Computed values

| crystal | functional | remark | result |
|---|---|---|---|
| WSi2(101) [I4/mmm]/Zn2SnO4(100) [Imma] [spinel (110)] interface | r2SCAN+rVV10 | this method failed a lab check: work of separation | work of separation W_sep 2.20 J m-2 |
| NiGe(001) [Pnma]/KAs(001) [P2_12_12_1] interface | r2SCAN+rVV10 | this method failed a lab check: work of separation | work of separation W_sep 0.76 J m-2 |
| TiSi2(010) [Fddd]/Ni3P(101) [I-4] interface | r2SCAN+rVV10 | - | work of separation W_sep 3.87 J m-2; d_min (film–substrate) 2.20 angstrom; interfacial contact potential -0.657 eV |
| Fm-3m Rh(100) on R-3m Ba2NF(10-14) | r2SCAN+rVV10 | this method failed a lab check: work of separation | work of separation W_sep 2.01 J m-2 |
| TmIn3(111) [Pm-3m]/Al(111) [Fm-3m] interface | r2SCAN+rVV10 | - | work of separation W_sep 1.53 J m-2; d_min (film–substrate) 2.77 angstrom; interfacial contact potential 0.01 eV |
| Be(0001) [P6_3/mmc]/BaZrO3(110) [Pm-3m] interface | r2SCAN+rVV10 | this method failed a lab check: work of separation | work of separation W_sep 1.53 J m-2 |
| SrBiO3(10-1) [P2_1/c]/AlSb(110) [F-43m] interface | r2SCAN+rVV10 | - | work of separation W_sep 2.29 J m-2; d_min (film–substrate) 1.72 angstrom; interface dipole Δ -1.26 eV |
| I41/amd Mo2N(100) on I-42m Ag2ZnSnS4(110) | r2SCAN+rVV10 | this method failed a lab check: work of separation | work of separation W_sep 1.88 J m-2 |
| CeO2(111) [Fm-3m]/CaMg2As2(0001) [P-3m1] interface | r2SCAN+rVV10 | - | work of separation W_sep 0.86 J m-2; d_min (film–substrate) 2.03 angstrom; interface dipole Δ 0.61 eV |
| P4/mmm NbIr(110) on Fm-3m CaTe(100) | r2SCAN+rVV10 | this method failed a lab check: work of separation | work of separation W_sep 1.50 J m-2 |
| FeAs2(101) [Pnnm]/BaSnO3(100) [Pm-3m] interface | r2SCAN+rVV10 | - | work of separation W_sep 1.72 J m-2; d_min (film–substrate) 1.85 angstrom; interface dipole Δ 0.0647 eV |
| GaN(110) [F-43m]/Cu3VS4(110) [P-43m] interface | r2SCAN+rVV10 | - | work of separation W_sep 1.13 J m-2; d_min (film–substrate) 1.93 angstrom; interface dipole Δ 0.28 eV |
| LiC(112) [Immm]/RaF2(111) [Fm-3m] interface | r2SCAN+rVV10 | - | work of separation W_sep 0.730 J m-2; d_min (film–substrate) 1.88 angstrom; interface dipole Δ 0.946 eV |